Simulation summary

crystal  space group  theory  conventional cell volume [Å³]  number of formula units Z
CdPb3SSe3  P4mm  vdW-DF2  244.7  1